Simulation summary

## C<sub>6</sub>H<sub>6</sub>CaCl<sub>2</sub>N<sub>2</sub>O (Pc, #7)
r2SCAN and r2SCAN+rVV10 results
largest Pockels coefficient: 1.45 pm/V
largest n3r: 7.14 pm/V
largest n3r over the permittivity along the field: 1.71 pm/V

## InGa7N8 (Cm), C on N's site, site 2a at 0.69 0 0.0
DFT-HSE06 results
remark: further charges may be stable
transition level above valence band (0/-1): 0.73 eV
transition level below conduction band (0/-1): 1.97 eV

## Ba<sub>4</sub>Zr<sub>3</sub>O<sub>10</sub> (barium zirconium oxide) (I4/mmm, #139), zirconium-on-barium antisite defect, crystallographic site 4e, x/a = 0, y/b = 0, z/c = 0.3
r2SCAN with HSE06 band edges results
remark: further charges may be stable
zero phonon line (hole capture at charge 0): 4.51 eV
relaxation energy (hole capture at charge 0): 0.81 eV
mean phonon energy (hole capture at charge 0): 51 meV
lower bound on the Huang Rhys factor (hole capture at charge 0): 16.0
classical barrier to nonradiative capture (hole capture at charge 0): 4.19 eV
emission peak if radiative (hole capture at charge 0): 3.69 eV

## intermetallic Pd<sub>7</sub>Li (Fm-3m, #225)
GFN1-xTB (tight binding) results
lowest optical phonon at the zone centre (negative if imaginary): 76.15 cm⁻¹

## Bi<sub>2</sub>NiO<sub>6</sub> (bismuth nickel oxide) (P4<sub>2</sub>/mnm, #136), XPS Ni 2p signal, reference: NiAl, in space group 221
DFT-r2SCAN results
binding energy from the Fermi level: 853.13 eV
binding energy shift: 0.33 eV
initial state part of the shift: -0.64 eV
screening part of the shift: 0.97 eV

## intermetallic Ru<sub>2</sub>Co<sub>3</sub>Ag (P4/mmm, #123)
DFT-HSE06 results
remark: doubtful: it relaxed to a cell whose proportions differ from the given one's by over 8%
volume: 14.0 Å³/atom

## C<sub>30</sub>H<sub>24</sub>CoN<sub>4</sub>O<sub>14</sub> (P-1, #2)
r2SCAN+rVV10 results
volume: 9.2 Å³/atom

## K<sub>2</sub>CrPuS<sub>4</sub> (potassium chromium plutonium sulfide) (P2/m, #10)
DFT-r2SCAN results
site moments (Cr): 3.02 μB
site moments (Pu): 4.64 μB

## intermetallic TaNiAl<sub>2</sub> (P4/mmm, #123)
SevenNet-l3i5 (machine-learned potential) results
bulk modulus: 138 GPa

## PdCs<sub>2</sub>F<sub>3</sub>Cl (Amm2, #38)
DFT-PBEsol results
remark: doubtful
mean electron mass: 2.33 m_e

## BiAgCs<sub>2</sub>Cl<sub>6</sub> double perovskite (Fm-3m, #225), biaxially strained by -1.5% in the (001) plane
SCAN+rVV10 results
mean electron mass: 0.37 m_e

## intermetallic Ca<sub>2</sub>RuZn<sub>2</sub> (Immm, #71)
DFT-r2SCAN results
nearest neighbours (Ru–Zn): 2.50 Å
nearest neighbours (Ca–Zn): 3.06 Å

## Mo<sub>2</sub>ZnC (molybdenum zinc carbide) (R3m, #160)
DFT-r2SCAN results
remark: metallic, and in good metals electrons carry most of the heat
bulk over shear modulus: 1.79
longitudinal sound speed: 6.31 km/s
transverse sound speed: 3.57 km/s
mean sound speed: 3.97 km/s
Debye temperature: 501 K
minimum lattice thermal conductivity: 1.3 W/(m K)

## Na2PuSbS4 (P2/m, monoclinic)
DFT-r2SCAN results
energy of formation: -1.34 eV/atom

## elpasolite YNaCs<sub>2</sub>Br<sub>6</sub> (Fm-3m, #225)
r2SCAN+rVV10 results
field gradient Vzz (Cs): 0.00 ×10²¹ V/m²
field gradient Vzz (Na): 0.00 ×10²¹ V/m²
field gradient Vzz (Y): 0.00 ×10²¹ V/m²
field gradient Vzz (Br): 8.04 ×10²¹ V/m²
field gradient's asymmetry (Br): 0.00
quadrupole coupling size (Br): 60.0 MHz

## CsCu4S3 (P4/mmm), (101) surface
DFT-r2SCAN results
surface energy: 0.28 J/m2

## intermetallic SrAgAuIn (R3m, #160)
DFT-r2SCAN results
mean Bader charge (Sr): 1.43 e
mean Bader charge (Ag): -0.52 e
mean Bader charge (Au): -1.11 e
mean Bader charge (In): 0.20 e

## ordered Mg<sub>0.2</sub>Zn<sub>0.8</sub>Se (I-4m2, #119)
RS-DDH+SOC results
computed smallest direct gap: 2.590 eV

## Hf3Zr (Imm2)
DFT-r2SCAN results
nearest neighbours (Hf–Hf): 3.13 Å
nearest neighbours (Hf–Zr): 3.13 Å

## InLiSi<sub>2</sub>O<sub>6</sub> (C2/c, #15), hole carriers
HSE06 with spin–orbit coupling results
Seebeck coefficient at 300 K (doping 1e+18 per cm³): 727 μV/K
Seebeck coefficient at 300 K (doping 1e+19 per cm³): 529 μV/K
Seebeck coefficient at 300 K (doping 1e+20 per cm³): 332 μV/K
Seebeck coefficient at 300 K (doping 1e+21 per cm³): 144 μV/K

## C<sub>9</sub>H<sub>14</sub>F<sub>5</sub>PSe (P-1, #2)
r2SCAN+rVV10 results
volume: 9.8 Å³/atom

## Sr<sub>2</sub>CaMoO<sub>6</sub> (strontium calcium molybdenum oxide) (C2/m, #12)
DFT-HSE06 results
energy of formation: -2.70 eV/atom

## CaMnF<sub>5</sub> (calcium manganese fluoride) (P2<sub>1</sub>/c, #14)
r2SCAN+U results
largest spin moment within a sphere: 3.26 μB
mean spin splitting in the top 1 eV of filled states: 0.005 eV
mean spin splitting in the bottom 1 eV of empty states: 0.001 eV

## Li<sub>3</sub>Cr<sub>2</sub>C<sub>2</sub>O<sub>14</sub>P<sub>2</sub> (P1, #1)
r2SCAN+U results
energy of formation: -2.18 eV/atom